First-principles data

We ran r2SCAN+U on angelellite (Fe4O3(AsO4)2) (space group No. 2) and found that its theoretical least direct gap is 2.42 eV.